Calculated properties

1. amorphous Y40O60, interstitial carbon: DFT-HSE06 (remark: this method missed its lab check; a learned potential made the glass; often inside a band) SD of vertical charge transition level from E_VBM across defect sites (q: +2 → +3) 0.16 eV, SD of vertical charge transition level from E_VBM across defect sites (q: +1 → 0) 0.29 eV
2. amorphous Ti33.33O66.67, native oxygen interstitial: DFT-HSE06 (remark: this method missed its lab check; a learned potential made the glass; only 2 of 6 sites gave a value) SD of vertical charge transition level from E_VBM across defect sites (q: -2 → -1) 0.02 eV